| Formula | Space group | Theory | Unit cell volume [Å³] | Number of atoms in the cell | Volume per atom [Å³] |
|---|---|---|---|---|---|
| Sr2ZrSnO6 | P4/mmm | MACE-MPA-0 (machine-learned potential) | 143.1 | 10 | 14.31 |